DFT results

* tetragonal SmCo4B4 [P42/n, tetragonal]: r²SCAN unit cell volume (18 atoms) 183.6 Å³
* zinc-blende SiGe [F-43m, cubic]: GFN1-xTB (tight binding) unit cell volume (8 atoms) 185.1 Å³
* tetragonal Pd4Ni5 [I4/mmm, tetragonal]: MEAM (force field) unit cell volume 231.0 Å³, number of formula units Z 2
* IrPd3Si4 [Pm]: PBE unit cell volume 119.2 Å³, number of atoms in the cell 8, volume per atom 14.90 Å³
* cubic MgZnIn4O8 [F-43m, cubic]: PBE unit cell volume 742.0 Å³, number of formula units Z 4, volume per atom 13.25 Å³
* tetragonal SnMgO2 [P4/nmm, tetragonal]: AM05 unit cell volume 111.7 Å³, number of atoms in the cell 8, volume per atom 13.97 Å³
* tetragonal CuGa2AsTe2 [I-4m2, tetragonal]: PBEsol unit cell volume (Z = 2) 304.5 Å³
* hexagonal Mn10Ga3Ge3 [P-62m, hexagonal]: PBEsol unit cell volume (16 atoms) 209.1 Å³
* B2 RuAl [Pm-3m, cubic]: r²SCAN unit cell volume (2 atoms) 26.53 Å³
* orthorhombic LaPtGa2 [Cmcm, orthorhombic]: r²SCAN unit cell volume 340.6 Å³, number of atoms in the cell 16, volume per atom 21.29 Å³
* monoclinic Y2InGaSe [Cm, monoclinic]: HISS unit cell volume (10 atoms) 240.8 Å³, volume per atom 24.08 Å³
* W6GaAl [Pm-3]: MACE-MPA-0 (machine-learned potential) unit cell volume 124.3 Å³, number of formula units Z 1